Calculated properties

crystal & symmetry & system & theory & remark & result \\
\hline
RuSe2 & Pnnm & on the lattice of FeSe2 & DFT (PBEsol) & - & average nearest-neighbor distance ⟨dNN⟩ 2.341 Å; average Ru-site bond length (6 nearest neighbors) 2.358 Å \\
Hf2ReFe & Fm-3m & - & DFT (r2SCAN) & - & calculated band-gap energy 0.00 eV \\
hexagonal rubidium antimonide & P63/mmc, hexagonal & - & DFT (PBEsol) & without LO-TO splitting & highest-frequency Γ mode without LO–TO splitting 93 cm-1 \\
Ni2B3S3 & R-3 & - & DFT (PBE) & - & E_form 0.09 eV per atom \\
SrAgTeF & P4/nmm, tetragonal & - & PET-OMAD-S (machine-learned potential) & without LO-TO splitting & highest-frequency Γ mode without LO–TO splitting 249 cm-1 \\
ZnAuVO4 & I-4 & - & r²SCAN, static, by perturbation theory & - & static Kurtz–Perry effective NLO coefficient dKP 21.53 pm/V; largest static nonlinear optical coefficient d for parallel polarisations 29.41 pm/V \\
CoSBr & Pmmn, orthorhombic & - & DFT (PBEsol) & - & mean density of states in a window of roughly ±0.2 eV centred on EF 0.288 states/eV per atom \\
Ba5In5Pb & P-6m2, hexagonal & - & DFT (r2SCAN) & - & mean atomic volume 36.7 Å3/atom \\
Lu2Sn3Ge & I41md & - & DFT (r2SCAN) & - & magnetization M 0.00 μB/atom \\
Y2SiI2 & P-3m1 & - & hybrid DFT (HSE06) & - & calculated band-gap energy 0.42 eV \\
Li4La7Sb5O24 & R3 & - & DFT (r2SCAN) & - & high-frequency dielectric constant ε∞ 4.29; wavenumber of the lowest optical phonon at the Γ point -76 cm-1; max. Gamma-point phonon frequency (incl. LO/TO splitting) 703 cm-1 \\
RuCo11 & Pmm2, orthorhombic & - & MACE-MPA-0 (machine-learned potential) & - & G_VRH 97.53 GPa; Hill-averaged Young's modulus 252.4 GPa \\